DFT results

| formula | space group | functional | result |
|---|---|---|---|
| WV2C2Si | P63/mmc | DFT (LDA) | volume of the conventional unit cell 129.2 Å³; number of atoms in the cell 12 |
| hexagonal YIr | No. 194 | DFT (LDA) | unit-cell volume (4 atoms) 85.55 Å³ |
| rhombohedral Na3CuTa3NbO12 | No. 146 | DFT (r2SCAN) | conventional cell volume (hexagonal axes) 694.8 Å³; number of formula units Z 3 |
| hexagonal Ba3MgTiWO9 | No. 186 | hybrid DFT (HSE06) | unit-cell volume (Z = 2) 411.9 Å³; volume per atom 13.73 Å³ |
| monoclinic La3YIn4S12 | No. 6 | DFT-PBEsol | unit cell volume (Z = 1) 448.6 Å³ |
| monoclinic Lu5Ta2Nb3O20 | No. 15 | r2SCANh | unit-cell volume 1415 Å³; number of formula units Z 4 |
| hexagonal LiVMoN3 | No. 186 | DFT (r2SCAN) | unit cell volume (Z = 2) 109.8 Å³ |
| orthorhombic Sc2RhSn6 | No. 65 | DFT (r2SCAN) | unit cell volume (Z = 2) 412.6 Å³; volume per atom 22.92 Å³ |